SrTiO2 (R-3m, rhombohedral)
functional: r2SCAN+U
total magnetic moment: 0.00 μB/formula unit

TlCu2Se3 (C2/m, monoclinic)
functional: HSE06
net magnetic moment per formula unit: 0.00 μB

Ni3Rh7 (P-1, triclinic)
functional: r²SCAN
magnetic moment: 0.00 μB/formula unit

CaCu3Zn2 (P6/mmm)
functional: r²SCAN
net moment: 0.00 μB per formula unit

K5Hf3Ti4Te14 (P-3m1, trigonal)
functional: r²SCAN
remark: the magnetic order is undecided
total spin moment: 3.72 μB per formula unit

Ni3SeO6 (R3, rhombohedral)
functional: PBEsol
remark: other calculations of this phase find no net moment
total spin moment per formula unit: 2.01 μB

rock-salt uranium monoxide
functional: r2SCAN+D4
magnetic moment per formula unit: 2.1 μB

Ni2FeSe4 (C2/m)
functional: r²SCAN
magnetic moment: 1.77 μB/formula unit

TaGe2P4 (R3m, rhombohedral)
functional: r2SCAN+D4
magnetic moment: 0.00 μB/formula unit

BiGa7Nb8O32 (Cm, monoclinic)
functional: r2SCANh
net magnetic moment per formula unit: 0.00 μB

KNaCu6S4 (R-3m, rhombohedral)
functional: r2SCAN+rVV10
net moment per formula unit: 0.00 μB

ScTcC2 (R3m, rhombohedral)
functional: r²SCAN
total magnetic moment: 0.00 μB/formula unit

magnesium tetrafluoroborate (I4/m, tetragonal)
functional: r²SCAN
net magnetic moment: 0.00 μB per formula unit

Hg2MnZnS2Se2 (Cm)
functional: TASK
remark: not the ground state
total magnetic moment per formula unit: 5.00 μB

Y2Co2RhSn (C2/m, monoclinic)
functional: PBEsol
remark: another spin order may be lower
magnetic moment: 0.66 μB per formula unit

trisodium phosphate (I-43m, cubic)
functional: r²SCAN
magnetic moment: 0.00 μB per formula unit

RbKNiF4 (P4/mmm, tetragonal)
functional: r²SCAN
net magnetic moment: 0.00 μB/formula unit

Zr2Ni2Cu (Immm, orthorhombic)
functional: r²SCAN
net magnetic moment per formula unit: 0.00 μB

LiVMoO6 (Cm)
functional: r²SCAN
net moment: 0.00 μB per formula unit

CoRu5Ga6 (Immm, orthorhombic)
functional: r²SCAN
total spin moment: 0.00 μB per formula unit

α-LiMgP
functional: PBE
total magnetic moment: 0.00 μB per formula unit

VCo2Ni3 (Cm, monoclinic)
functional: PBEsol
remark: doubtful; another spin order may be lower
total magnetic moment: 2.16 μB per formula unit

Li2CoBO4 (I-4)
functional: r2SCAN+U
total magnetic moment: 0.00 μB/formula unit

Rb2Na3InO4 (Pnnm, orthorhombic)
functional: r2SCAN+rVV10
total magnetic moment: 0.00 μB/formula unit